Calculated properties

formula; space group; theory; result
Cu₂SrGe₂; I4/mmm; MACE-MPA-0 (machine-learned potential); "volume of the unit cell 191.1 Å³; number of formula units Z 2"
Ti2MoFe; Fm-3m; r²SCAN; "volume of the unit cell (Z = 4) 234.1 Å³; volume per atom 14.63 Å³"
BiAgFr₂Br₂Cl₄; I4/mmm; r2SCAN+D3(BJ)-ATM; volume of the unit cell (20 atoms) 662.2 Å³
TiGe; F4̄3m; PBE; volume of the unit cell (8 atoms) 199.7 Å³
LuYTi2O6; P4/mmm; SevenNet-0 (machine-learned potential); "volume of the unit cell (Z = 1) 117.0 Å³; volume per atom 11.70 Å³"
Hg₂CaF₄; I4/mmm; r²SCAN; "volume of the unit cell 262.1 Å³; number of formula units Z 2"
Ag2Au7Ge2; Immm; r²SCAN; "volume of the unit cell 397.3 Å³; number of formula units Z 2; volume per atom 18.06 Å³"
Ba2LuNbO6; Fm-3m; HSE06; volume of the unit cell (Z = 4) 587.6 Å³
Bi₂SnK₂Rb₂; R3̄m; MACE-MPA-0 (machine-learned potential); volume of the unit cell (hexagonal axes, 21 atoms) 1091 Å³
Bi₃RhCa₃; P2₁/m; r²SCAN; "volume of the unit cell (28 atoms) 834.4 Å³; volume per atom 29.80 Å³"
Fr3WH7; Fmm2; r²SCAN; "volume of the unit cell 883.1 Å³; number of atoms in the cell 44; volume per atom 20.07 Å³"
ZrNa₂Se₃; C2/m; HSE06; "volume of the unit cell 577.7 Å³; number of formula units Z 4"